With GGA-PBEsol, we obtain for Zn7Cu [Fmmm] (-1.5% biaxial strain in the (010) plane) a half-trace of the in-plane stress tensor (compression negative) of -1.948 GPa.